First-principles data

- F7 H3 Li2 Mg3 Rb2 (Immm, No. 71): r²SCAN+rVV10 unit cell volume 398.8 Å³, number of formula units Z 2
- CoAl6Pb2 (P-62m): DFT (r2SCAN) unit cell volume (Z = 1) 175.3 Å³
- Ni2PAs (Amm2): PET-OMat-S (machine-learned potential) unit cell volume 323.2 Å³, number of atoms in the cell 24, volume per atom 13.47 Å³
- Mn2FeGe (P4/mmm): vdW-DF-cx unit cell volume 47.19 Å³, number of formula units Z 1
- C2 Cs1 Pd1 Rb1 (P3m1, No. 156): PET-OMat-S (machine-learned potential) unit cell volume 144.8 Å³, number of formula units Z 1
- Ca2ZnF6 (Ccce): DFT (r2SCAN) unit cell volume (Z = 4) 461.9 Å³
- Mo1 Si1 (Pm-3m, No. 221): PET-OMat-S (machine-learned potential) unit cell volume (Z = 1) 28.23 Å³, volume per atom 14.11 Å³
- orthorhombic iron disilicide: optB88-vdW unit cell volume (Z = 16) 604.8 Å³, volume per atom 12.60 Å³
- L12 LiAl3: r²SCAN+D3 unit cell volume 62.68 Å³, number of atoms in the cell 4, volume per atom 15.67 Å³
- copper(III) oxide (Fdd2, No. 43): DFT-LDA unit cell volume 370.6 Å³, number of atoms in the cell 40
- Ga1 In3 Se2 Te2 (Pm, No. 6): r²SCAN+D3(BJ) unit cell volume 252.5 Å³, number of formula units Z 1
- Mn1 O6 Ta2 Th1 (Imm2, No. 44): r²SCAN+U unit cell volume 515.6 Å³, number of atoms in the cell 40
- gallium niobate (I41md, No. 109): DFT (r2SCAN) unit cell volume 260.8 Å³, number of atoms in the cell 24, volume per atom 10.87 Å³
- Au2 Ba1 Mg1 Sn1 (F222, No. 22): HSE12s unit cell volume 516.1 Å³, number of atoms in the cell 20
- La1 P2 Pt2 Sr1 (P63/mmc, No. 194): DFT (r2SCAN) unit cell volume (12 atoms) 259.3 Å³
- Au2 Ir1 La3 (C2/m, No. 12): DFT (r2SCAN) unit cell volume (24 atoms) 686.9 Å³
- Al7 Cs1 N6 O2 (I-4m2, No. 119): r²SCAN+rVV10 unit cell volume 371.2 Å³, number of formula units Z 2, volume per atom 11.60 Å³
- Ni5Ga3 (Cmmm): DFT (PBEsol) unit cell volume (Z = 2) 182.9 Å³, volume per atom 11.43 Å³
- Pt5Pd (P2/m): DFT (r2SCAN) unit cell volume (6 atoms) 91.23 Å³
- Ge2 Ir1 Zr2 (C2/m, No. 12): DFT (r2SCAN) unit cell volume 361.0 Å³, number of formula units Z 4
- Cu2 Ge1 Se2 Te1 (Cmc21, No. 36): rSCAN unit cell volume (Z = 4) 557.0 Å³
- molybdenum ditelluride (P21/m, No. 11): DFT-LDA unit cell volume 294.2 Å³, number of atoms in the cell 12
- Ge5 S8 Se8 Si3 (P222, No. 16): HSEsol unit cell volume 836.9 Å³, number of formula units Z 1, volume per atom 34.87 Å³
- Nb5 S8 (P312, No. 149): r²SCAN+rVV10 unit cell volume 721.1 Å³, number of formula units Z 3